First-principles data

| Crystal | Symmetry | Theory | Remark | Result |
|---|---|---|---|---|
| vanadium nickel silicide (VNiSi) | F-43m, no. 216 | PBEsol | - | unit-cell volume 160.2 Å³; number of formula units Z 4 |
| D0c Pt3Al | - | MACE-MPA-0 (machine-learned potential) | - | volume of the conventional unit cell 242.4 Å³; number of formula units Z 4 |
| Th(CN2)2 | I4/mmm, no. 139 | r2SCAN+D4 | - | cell volume (Z = 2) 186.9 Å³; volume per atom 13.35 Å³ |
| Mg5PdGa | P4/mmm | PET-MAD-S 1.6 (machine-learned potential) | - | conventional cell volume (Z = 1) 139.3 Å³ |
| intermetallic Mo3IrPt2 | P2/m, no. 10 | PBEsol | - | unit cell volume (Z = 2) 176.9 Å³ |
| intermetallic Re2AgAl | P4/mmm, no. 123 | r²SCAN | - | conventional cell volume (Z = 1) 59.56 Å³; volume per atom 14.89 Å³ |
| intermetallic PtCoNi | P3m1, no. 156 | EAM (force field) | - | cell volume (Z = 2) 74.54 Å³; volume per atom 12.42 Å³ |
| gold monosulfide | P21/c, no. 14 | PBEsol+D3(BJ) | - | unit cell volume 148.6 Å³; number of formula units Z 4 |
| CuSi3P4 | I-42m | r²SCAN | - | cell volume 286.2 Å³; number of atoms in the cell 16 |
| Sr15In16GeO40 | P1, no. 1 | r2SCANh | - | unit cell volume (Z = 1) 1120 Å³ |
| rubidium lithium titanium sulfide (RbLi3TiS4) | R3m, no. 160 | r2SCANh | - | cell volume (hexagonal axes) 684.7 Å³; number of formula units Z 3; volume per atom 25.36 Å³ |
| intermetallic HfPd4In3 | I4/mmm, no. 139 | SevenNet-0 (machine-learned potential) | doubtful: it relaxed to a cell whose proportions differ from the given one's by over 8% | conventional cell volume (Z = 2) 288.8 Å³; volume per atom 18.05 Å³ |
| Ta3W | Immm | PBEsol | - | cell volume V (Z = 2) 136.8 Å³ |
| barium calcium hafnium oxide (BaCaHf2O6) | P4/mmm, no. 123 | BLYP | - | cell volume V 148.0 Å³; number of atoms in the cell 10; volume per atom 14.80 Å³ |
| FrCsSe2 | Imm2 | r²SCAN | - | volume of the unit cell (8 atoms) 402.2 Å³; volume per atom 50.28 Å³ |
| Y3ScGaInN6 | Cm, no. 8 | PBEsol | - | conventional cell volume (24 atoms) 308.0 Å³ |
| intermetallic Cu3FePdNi3 | P4mm, no. 99 | HSE06 | doubtful: the cell isn't fully relaxed | conventional cell volume (8 atoms) 100.5 Å³; volume per atom 12.56 Å³ |
| Na2ZrO3 | C2/c | SevenNet-l3i5 (machine-learned potential) | - | cell volume V (Z = 4) 372.9 Å³ |
| BaSrZnWO6 | F-43m, no. 216 | r²SCAN | - | volume of the conventional unit cell (Z = 4) 519.6 Å³ |
| CsGa3Te8Cl12 | P1 | r2SCAN+rVV10 | - | cell volume 776.9 Å³; number of atoms in the cell 24 |
| YAuGe | P63mc | r²SCAN | - | unit cell volume 125.4 Å³; number of formula units Z 2 |
| barium strontium oxide (BaSrO2) | P4/mmm, no. 123 | r²SCAN | - | unit cell volume 541.8 Å³; number of formula units Z 7 |
| tungsten molybdenum boride (WMoB) | P3m1, no. 156 | PBEsol | - | volume of the unit cell 38.05 Å³; number of atoms in the cell 3 |
| Cs2Ca2BiSb | P4/nmm | r2SCAN+rVV10 | - | cell volume 521.9 Å³; number of atoms in the cell 12 |
| intermetallic Fe5Co2Rh | I4/mmm, no. 139 | r²SCAN | - | cell volume (16 atoms) 192.3 Å³ |
| wurtzite InAs | P63mc | SevenNet-l3i5 (machine-learned potential) | - | volume of the unit cell (Z = 2) 118.2 Å³ |
| scandium niobate | P-4m2, no. 115 | RPBE | - | volume of the conventional unit cell (6 atoms) 66.59 Å³; volume per atom 11.10 Å³ |
| cesium potassium hafnium telluride (CsK3Hf4Te8) | R3m, no. 160 | PET-OMat-S (machine-learned potential) | - | conventional cell volume (hexagonal axes) 1561 Å³; number of atoms in the cell 48 |
| intermetallic Ti5Mn4Fe | P4/mmm, no. 123 | PBEsol | - | volume of the conventional unit cell 127.0 Å³; number of atoms in the cell 10 |
| ordered AlP0.5As0.5 | R3m, no. 160 | PET-OMat-S+D3(BJ) (machine-learned potential) | - | volume of the conventional unit cell (hexagonal axes, 12 atoms) 257.5 Å³ |
| Sc2HfPd3Ge3 | Amm2 | PBEsol | - | volume of the conventional unit cell 299.5 Å³; number of atoms in the cell 18 |
| titanium dibromide | P-3m1, no. 164 | r2SCAN+D3 | - | volume of the unit cell 77.97 Å³; number of formula units Z 1 |